We ran GGA-PBE on Ti3Ta4Ru7 in R-3m and found that its cell volume V (hexagonal axes) is 647.2 Å³ and its number of formula units Z is 3.
We ran optB88-vdW on ScNiRh2B2 in Cccm and found that its unit cell volume (24 atoms) is 289.7 Å³.